RhTi2 [I4/mmm] by AM05 → unit cell volume (Z = 2) 88.87 Å³
SnNiCuAg [F-43m] by r2SCAN → unit cell volume 238.4 Å³, number of formula units Z 4
NaCr4O8 [P1] by PBE+U → unit cell volume (13 atoms) 147.2 Å³
ScAgS2 [R-3m] by MACE-MPA-0 (machine-learned potential) → unit cell volume (hexagonal axes) 236.4 Å³, number of formula units Z 3
Au2RuV [P4/mmm] by SevenNet-l3i5 (machine-learned potential) → unit cell volume (4 atoms) 63.33 Å³
As3S3O2 [I4/mmm] by HSE06+D3(BJ) → unit cell volume (Z = 4) 488.1 Å³
CaI2O6 [P21] by PBE → unit cell volume 337.7 Å³, number of atoms in the cell 18
Mo3WVTa [P21/m] by r2SCAN → unit cell volume (Z = 2) 187.6 Å³
CaK2Cl4 [C2/m] by vdW-DF3-opt2 → unit cell volume (Z = 2) 385.3 Å³
LaCaTeSe [R3m] by LDA → unit cell volume (hexagonal axes) 335.7 Å³, number of formula units Z 3
Th3B2C3 [P2/m] by r2SCAN+rVV10 → unit cell volume 128.2 Å³, number of atoms in the cell 8, volume per atom 16.03 Å³
AuPS2 [Pm] by r2SCAN+D3(BJ) → unit cell volume 87.54 Å³, number of formula units Z 1
Ga2In3P3Sb2 [Cm] by PBE → unit cell volume (20 atoms) 558.5 Å³
alpha-CaF2 by r2SCAN+rVV10 → unit cell volume 158.6 Å³, number of formula units Z 4
As2S5 [Fdd2] by r2SCAN+rVV10 → unit cell volume 1509 Å³, number of formula units Z 8
HfGe [Fm-3m] by r2SCAN → unit cell volume 159.0 Å³, number of atoms in the cell 8
vacancy-ordered double perovskite Rb2SnBr6 [Fm-3m] by r2SCAN0 → unit cell volume 1235 Å³, number of atoms in the cell 36
CuNa2AsTe4 [I-42m] by MACE-MPA-0 (machine-learned potential) → unit cell volume 547.5 Å³, number of formula units Z 2
AlTaZrC [P-6m2] by MACE-MPA-0 (machine-learned potential) → unit cell volume 125.4 Å³, number of atoms in the cell 8, volume per atom 15.67 Å³
LiPd2Au9 [P-3m1] by HISS → unit cell volume 200.8 Å³, number of atoms in the cell 12
Ca2Nb2O7 [C2/m] by r2SCAN → unit cell volume 351.8 Å³, number of formula units Z 2
Ag12MoCr2 [I4/m] by PET-OMat-S (machine-learned potential) → unit cell volume 524.1 Å³, number of formula units Z 2
Mo2TiHf5C4N4 [C2] by PET-OMAD-S (machine-learned potential) → unit cell volume 355.4 Å³, number of formula units Z 2
CoPd [R-3m] by PBE → unit cell volume (hexagonal axes) 80.17 Å³, number of formula units Z 3
Pb3Cs5F15 [P63mc] by r2SCAN+rVV10 → unit cell volume (Z = 2) 932.0 Å³
HfZr3Nb4N8 [P-6m2] by PBEsol → unit cell volume 176.0 Å³, number of atoms in the cell 16
Sn4Ge3Pb3 [Imm2] by PBEsol → unit cell volume 671.3 Å³, number of atoms in the cell 20
Zn4RbAs3 [P4/mmm] by PET-OMat-S (machine-learned potential) → unit cell volume 187.9 Å³, number of formula units Z 1
CdZnSSe [Cm] by PBEsol → unit cell volume (16 atoms) 375.3 Å³
BeBa2As2 [Cmc21] by HSEsol → unit cell volume 594.7 Å³, number of atoms in the cell 20, volume per atom 29.73 Å³
half-Heusler ZnLiAs [F-43m] by r2SCAN → unit cell volume 205.9 Å³, number of formula units Z 4
ScYLi2SeS3 [Pm] by PET-OMat-S+D3(BJ) (machine-learned potential) → unit cell volume (8 atoms) 150.6 Å³, volume per atom 18.83 Å³